When free carriers (electrons) in BaSi4O9 (P-6c2) is calculated with r2SCAN+SOC, the Seebeck coefficient α for a doping density of 1e+18/cm³ at 300 K is -434 μV K⁻¹, the Seebeck coefficient α for a doping density of 1e+19/cm³ at 300 K is -242 μV K⁻¹, the Seebeck coefficient α for a doping density of 1e+20/cm³ at 300 K is -87 μV K⁻¹ and the Seebeck coefficient α for a doping density of 1e+21/cm³ at 300 K is -31 μV K⁻¹. When Ta3Ti on a-Al2O3 is calculated with r2SCAN with HSE06 band edges (remark: a learned potential made the glass; doubtful), the Schottky barrier Φ_p is 4.552 eV. We ran DFT (r2SCAN) on NbCo3 intermetallic (R-3m) and found that its shortest Co–Co distance is 2.43 angstrom and its shortest Nb–Co distance is 2.55 angstrom. When the cadmium zinc oxide Cd3Zn4O7 (R3m) is calculated with DFT (r2SCAN), the lowest zone-centre optic mode frequency (negative when imaginary) is 19.55 cm-1.